Simulation summary

1. monoclinic In<sub>4</sub>PdNi<sub>3</sub>Sr<sub>4</sub> (#6): DFT-PBEsol cell volume 274.7 Å³, number of atoms in the cell 12
2. cubic Ga<sub>12</sub>Cr (#204): SevenNet-l3i5 (machine-learned potential) cell volume 456.5 Å³, number of formula units Z 2
3. CaCo2O4 (Cmcm): DFT-r2SCAN cell volume 265.7 Å³, number of formula units Z 4
4. tetragonal PtBaGe<sub>3</sub> (#107): r2SCAN+rVV10 cell volume (Z = 2) 213.7 Å³
5. double perovskite Ba<sub>2</sub>NaO<sub>6</sub>I: SevenNet-l3i5 (machine-learned potential) cell volume (40 atoms) 606.0 Å³, volume per atom 15.15 Å³
6. tetragonal CdSb<sub>2</sub> (#98): DFT (LDA) cell volume 359.0 Å³, number of atoms in the cell 12
7. tetragonal BiZrK (#139): r2SCAN+rVV10 cell volume 383.6 Å³, number of formula units Z 4
8. orthorhombic AlInPAs (#25): PET-OMAD-S+D3(BJ) (machine-learned potential) cell volume 93.42 Å³, number of formula units Z 1
9. trigonal AlGa<sub>2</sub>PAs<sub>2</sub> (#156): DFT-PBEsol cell volume (Z = 1) 131.5 Å³
10. trigonal WTaNaO<sub>6</sub> (#143): r2SCANh cell volume (Z = 1) 118.6 Å³
11. tetragonal Sc<sub>2</sub>LaBa<sub>2</sub>O<sub>6</sub> (#139): DFT-r2SCAN cell volume (22 atoms) 351.6 Å³
12. tetragonal FeMnCr<sub>2</sub>N (#123): DFT-r2SCAN cell volume 57.90 Å³, number of atoms in the cell 5, volume per atom 11.58 Å³
13. tetragonal Ir<sub>2</sub>SrAs<sub>2</sub> (#139): DFT-r2SCAN cell volume (10 atoms) 202.0 Å³, volume per atom 20.20 Å³
14. witherite (BaCO<sub>3</sub>) (#62): DFT-HSE06 cell volume 308.8 Å³, number of formula units Z 4
15. InLiS (R-3m): DFT-PBEsol cell volume (hexagonal axes, Z = 12) 834.4 Å³
16. Ca3NiCu2 (Pnma): DFT-r2SCAN cell volume (24 atoms) 561.1 Å³
17. rhombohedral InHg<sub>2</sub>AgSc<sub>4</sub> (#166): DFT-PBEsol cell volume (hexagonal axes) 497.9 Å³, number of atoms in the cell 24
18. BaSiN2 (I-42d): DFT-r2SCAN cell volume 231.0 Å³, number of atoms in the cell 16
19. cubic Bi<sub>3</sub>In<sub>4</sub>As (#221): r2SCAN+rVV10 cell volume 227.5 Å³, number of formula units Z 1, volume per atom 28.44 Å³
20. orthorhombic MnYO<sub>3</sub>: r2SCAN+U cell volume (Z = 4) 227.6 Å³, volume per atom 11.38 Å³
21. orthorhombic Ni<sub>5</sub>Pt<sub>4</sub>Fe<sub>2</sub>Mn (#25): SevenNet-l3i5 (machine-learned potential) cell volume 154.1 Å³, number of atoms in the cell 12
22. orthorhombic Zr<sub>4</sub>NO (#47): MACE-MPA-0 (machine-learned potential) cell volume 196.2 Å³, number of formula units Z 2
23. PtCo2NiIrAl5 (Cm): DFT-PBEsol cell volume (40 atoms) 499.2 Å³
24. ferroelectric NbLiO<sub>3</sub>: PET-OMAD-S (machine-learned potential) cell volume (hexagonal axes) 315.5 Å³, number of atoms in the cell 30